DFT results

Rb3BeH5 (space group I4/mcm) by r2SCAN + spin-orbit coupling -> energy separation of the spin-split valence bands 0.00 meV, linear-in-k valence-band spin-splitting parameter 0.00 eV Å, energy separation of the spin-split conduction bands 0.00 meV, linear spin-splitting coefficient of the conduction band 0.00 eV Å